DFT results

According to r2SCAN meta-GGA, tetragonal gallium tantalate [P-421m] has a unit cell volume (Z = 2) of 130.0 Å³.